formula; space group; theory; remark; result
ordered PbHg0.5Zn0.5Se2; Pm, #6; PBEsol; -; hole mass (harmonic mean over directions) 0.515 m_e
BaLaAlO4; Imma, #74; vdW-DF-C09; -; hole mass (harmonic mean over directions) 1.674 m_e
HfGeO4; Pmn21, #31; PBEsol; -; "hole mass (harmonic mean over directions) 1.765 m_e; shear modulus (Hill average) 112.1 GPa; Young's modulus (Hill average) 288.2 GPa; Poisson's ratio (Hill average) 0.286; longitudinal speed of sound in a polycrystal 6.846 km/s"
RaAuTeF; P4/nmm; LDA; doubtful: the gap is so narrow that the bands may be inverted; hole mass (harmonic mean over directions) 0.264 m_e